DFT results

Within HSE06 hybrid DFT, Au5PS4Cl2 (Cm, No. 8) (with the lattice vectors of Ag5PS4Cl2) is found to have a calculated band gap E_g of 1.68 eV.

Al4SbAs3 (P21, No. 4) was studied in PET-OMAD-S+D3(BJ) (machine-learned potential), where its wavenumber of the lowest-lying optical phonon at the Brillouin zone centre (negative if imaginary) equals 64.38 1/cm.

the Pm-3m MgPd(100)/I4/mcm Ba3SiO5(001) interface was studied in r2SCAN+rVV10, where its minimum atom–atom distance between film and substrate equals 2.18 Å and its dipole potential step across the interface equals 3.05 eV.

C8H24N6NiO4 (P-1, No. 2) was studied in r2SCAN+rVV10 shifted to the HSE06 gap, where its photon energy at which the direct absorption coefficient reaches 1 μm⁻¹ equals 3.93 eV, its calculated absorption edge offset above E_g equals 0.30 eV, its photon energy at which the direct absorption coefficient reaches 10 μm⁻¹ equals 5.13 eV, its optical absorption coefficient for vertical transitions at a wavelength of 589 nm equals 0.00 per μm and its theoretical maximum power conversion efficiency of a 0.5 μm thick solar cell from direct absorption equals 0.2 %.

Zr2Ti2CN3 (R3m, No. 160) (uniaxial strain ε = +1.2% along [0001]) was studied in DFT-LDA, where its calculated band gap E_g equals 0.00 eV.

MgZn4S4Se (R3m) was studied in DFT (PBEsol), where its E_form equals -0.88 eV/atom.

Within r2SCAN+rVV10, I4/mmm Gd2BiO2(001) on Fm-3m LiF(100) (remark: this method failed a lab check: work of separation) is found to have a work of interfacial separation of 0.222 J/m^2.

Ag3RhF6 (P21/c, No. 14) was studied in r2SCAN meta-GGA, where its modulus of rigidity (G) equals 8.3 GPa, its Young's modulus equals 23.7 GPa, its ν equals 0.43, its density equals 6.38 g/cc, its hydrostatic bulk modulus equals 50.7 GPa and its universal elastic anisotropy (A_U) equals 2.2.